Calculated properties

| formula | symmetry | case | method | remark | result |
|---|---|---|---|---|---|
| CoCr2Se4 | C2/m | - | r2SCAN meta-GGA | - | shear modulus μ 42 GPa; E-modulus 103 GPa |
| NiLaO2 | P4/mmm | at 10 gigapascals | HSEsol | - | near-Fermi-level density of states (DOS, window half-width ≈ 0.2 eV) 0.079 states/eV per atom; spin polarisation near the Fermi level 73.76 %; largest atomic spin magnetic moment 0.958 μ_B |
| Zn2PtLa8 | C2/m | - | r2SCAN meta-GGA | - | Zn 3d PDOS per atom integrated over occupied states 9.9; centroid of the occupied Zn 3d PDOS (EF = 0) -7.07 eV |
| Pd3Li2P | R-3m | - | r2SCAN meta-GGA | - | reflection dip wavelength λ_dip 660 nm; dip reflectance 40 % |
| SnLaO2Br | Fmm2 | - | HSE06 hybrid DFT | doubtful: it includes the strain energy of another functional's geometry | energy relative to the ordered I4mm structure -1.055 meV per atom |
| InCuPr | P-62m | - | r2SCAN meta-GGA | - | mean Bader effective charge QB of Pr 1.35 e; mean Bader effective charge QB of Cu -0.88 e; mean Bader effective charge QB of In -0.47 e |
| Sn2CuPd2 | P-3m1 | lattice fixed to that of Pd2AgSn2 | AM05 | - | calculated band gap 0.00 eV |
| Co4Ir2MoTa | Amm2 | - | GGA-PBEsol | - | lowest optical phonon frequency at Γ (imaginary shown as negative) 100.5 cm^-1 |
| Cu2ScLa | Fm-3m | - | GGA-PBEsol | - | lowest optical phonon frequency at Γ (imaginary shown as negative) 59.18 cm^-1 |
| Ge2SiSe6 | C2/c | start: r²SCAN | G0W0 from r2SCAN | - | minimum direct G0W0 band gap (r2SCAN starting point) 2.36 eV; ΔEg (direct minus fundamental, G0W0 from r²SCAN) 0.00 eV |
| Li2Cs2GeO4 | P-1 | mobile holes (h⁺) | r2SCAN with spin–orbit coupling | The holes are so heavy that they may hop rather than move in bands, which the calculation assumes | absolute Seebeck coefficient S(T = 600 K) at doping level N = 1e+18 cm⁻³ 779 uV/K; absolute Seebeck coefficient S(T = 600 K) at doping level N = 1e+19 cm⁻³ 580 uV/K; absolute Seebeck coefficient S(T = 600 K) at doping level N = 1e+20 cm⁻³ 382 uV/K; absolute Seebeck coefficient S(T = 600 K) at doping level N = 1e+21 cm⁻³ 187 uV/K |
| SrSeO3 | Pnma | conduction electrons | r2SCAN with spin–orbit coupling | - | maximum S²σ/τ at 300 K 16 ×10¹⁰ W/(m K² s); maximum S²σ/τ at 600 K 26 ×10¹⁰ W/(m K² s); maximum S²σ/τ at 900 K 34 ×10¹⁰ W/(m K² s) |
| Co2VTi | P4/mmm | - | r2SCAN meta-GGA | - | Ti 3d PDOS per atom integrated over occupied states 3.0; centroid of the occupied Ti 3d PDOS (EF = 0) -2.31 eV; V 3d PDOS per atom integrated over occupied states 4.0; centroid of the occupied V 3d PDOS (EF = 0) -1.87 eV; Co 3d PDOS per atom integrated over occupied states 7.8; centroid of the occupied Co 3d PDOS (EF = 0) -2.52 eV |
| Zn4Ir2Ac | P42/mnm | (2 0 1) surface | r2SCAN meta-GGA | - | work function φ 3.75 eV |
| VAlBa2O6 | Fm-3m | - | DFT-LDA | - | calculated smallest direct gap 1.419 eV |
| Ca6N2Te3 | R-3c | - | r2SCAN+rVV10 | - | specific heat at constant volume at 298 K 0.384 J/g·K |
| SrN2O6 | Pa-3 | (1 0 0) surface, terminated by 2 O, with N, O, Sr, O, N and O beneath, from the bulk band edges | HSE06 hybrid DFT | - | surface electron affinity 3.76 eV |
| CoFeB2 | Amm2 | - | r2SCAN meta-GGA | - | stiffness matrix element C44 171 GPa; stiffness matrix element C55 208 GPa; stiffness matrix element C66 196 GPa |
| ZnMg3O4 | Cm | - | r2SCAN meta-GGA | - | stiffness matrix element C44 49.3 GPa; stiffness matrix element C55 44.2 GPa; stiffness matrix element C66 52.5 GPa; stiffness matrix element C15 -17.2 GPa; stiffness matrix element C25 -3.7 GPa; stiffness matrix element C35 -3.3 GPa |
| Al2Cs2Si3O10 | Fdd2 | - | r2SCAN shifted to the HSE06 gap | - | RI (long-wavelength limit) 1.55; ε_inf 2.39; refractive index at 589 nm 1.56; static electronic birefringence 0.007; Δn at 589 nm 0.007; Abbe's number 75 |
| Ni4YSb2 | P42/mnm | - | r2SCAN meta-GGA | - | mean Bader effective charge QB of Y 1.65 e; mean Bader effective charge QB of Ni -0.17 e; mean Bader effective charge QB of Sb -0.48 e |
| MnCrF6 | R-3 | - | r2SCAN meta-GGA | - | density 3.849 g cm⁻³; average nearest-neighbor distance ⟨dNN⟩ 1.909 Å; unit-cell edge length a 4.979 Å; c 13.32 Å; average Mn-site bond length (6 nearest neighbors) 1.922 Å |
| amorphous 59.5ZnO·32.4SnO2·8.1Ga2O3 | - | - | r2SCAN+rVV10 | a learned potential made the glass | density 5.930 g cm⁻³; E-modulus 107.299 GPa; average cation CN 4.808; mean bond distance 2.011 Å; formation energy -1.703 eV/atom |
| YIn(BO3)2 | R-3 | (01-12) surface, ending in half a plane of O over half a plane of B2O2, half a plane of O and YIn, from the bulk band edges | HSE06 hybrid DFT | - | surface ionization energy 8.76 eV |